trigonal HfNbS<sub>6</sub>Sn (P3m1, #156) / PBE+D3(BJ) / unit cell volume: 186.7 Å³ / number of atoms in the cell: 9
orthorhombic Al<sub>6</sub>CuRu<sub>5</sub> (Cmmm, #65) / PET-OMAD-S (machine-learned potential) / unit cell volume (Z = 2): 314.9 Å³
triclinic Ga<sub>2</sub>Mn (P-1, #2) / r²SCAN+rVV10 / unit cell volume: 89.70 Å³ / number of atoms in the cell: 6 / volume per atom: 14.95 Å³
PtNi3 (Pmmm) / SevenNet-0 (machine-learned potential) / unit cell volume (4 atoms): 48.61 Å³ / volume per atom: 12.15 Å³
triclinic As<sub>3</sub>Ba<sub>4</sub>Sb (P1, #1) / GGA-PBEsol / unit cell volume: 269.0 Å³ / number of formula units Z: 1 / volume per atom: 33.62 Å³
orthorhombic IrLa<sub>2</sub>Pd (Amm2, #38) / r²SCAN / unit cell volume (8 atoms): 196.7 Å³
MgPH (C2) / r²SCAN+rVV10 / unit cell volume (Z = 4): 205.2 Å³ / volume per atom: 17.10 Å³
tetragonal Ba<sub>3</sub>H<sub>2</sub>Ni<sub>4</sub>P<sub>4</sub> (I4/mmm, #139) / r²SCAN / unit cell volume: 478.1 Å³ / number of formula units Z: 2